Computed values

La3Si6N11 in P4bm (temperature: 300) was studied in self-consistent phonons (a learned potential corrected by r²SCAN, on DFT's structure as the potential relaxed it when warm), where its vibrational free energy at 300 K from SCPH with an r2SCAN-corrected potential equals 74.9 meV atom⁻¹, its S_vib (300 K, SCPH, r2SCAN-corrected MLIP) equals 282 J/(mol K), its temperature above which the structure is dynamically stable by SCPH with a machine-learning potential corrected to r2SCAN equals 0.0 K and its degree of anharmonicity σ at 300 K from SCPH with a machine-learned potential corrected to r2SCAN, neglecting zero-point vibrations equals 0.14.
Within self-consistent phonons (a learned potential corrected by r²SCAN+rVV10, on DFT's structure as the potential relaxed it when warm), AgInMg2Te4 in I-42m (temperature: 300) is found to have a vibrational free energy at 300 K from SCPH with an r2SCAN-corrected potential of -51.8 meV atom⁻¹, a S_vib (300 K, SCPH, r2SCAN-corrected MLIP) of 342.4 J/(mol K), a temperature above which the structure is dynamically stable by SCPH with a machine-learning potential corrected to r2SCAN of 0.0 K and a degree of anharmonicity σ at 300 K from SCPH with a machine-learned potential corrected to r2SCAN, neglecting zero-point vibrations of 0.27.
ordered Sr0.75Ca0.25O in Pm-3m (temperature: 300) was studied in self-consistent phonons (a learned potential corrected by r²SCAN, on DFT's structure as the potential relaxed it when warm), where its vibrational free energy at 300 K from SCPH with an r2SCAN-corrected potential equals 5.0 meV atom⁻¹, its S_vib (300 K, SCPH, r2SCAN-corrected MLIP) equals 52.0 J/(mol K), its temperature above which the structure is dynamically stable by SCPH with a machine-learning potential corrected to r2SCAN equals 0.0 K and its degree of anharmonicity σ at 300 K from SCPH with a machine-learned potential corrected to r2SCAN, neglecting zero-point vibrations equals 0.25.
Ca3Ga3O14Si2Ta in P321 (temperature: 300) was studied in self-consistent phonons (a learned potential corrected by r²SCAN, on DFT's structure as the potential relaxed it when warm), where its vibrational free energy at 300 K from SCPH with an r2SCAN-corrected potential equals 48.9 meV atom⁻¹, its S_vib (300 K, SCPH, r2SCAN-corrected MLIP) equals 426 J/(mol K), its temperature above which the structure is dynamically stable by SCPH with a machine-learning potential corrected to r2SCAN equals 0.0 K and its degree of anharmonicity σ at 300 K from SCPH with a machine-learned potential corrected to r2SCAN, neglecting zero-point vibrations equals 0.20.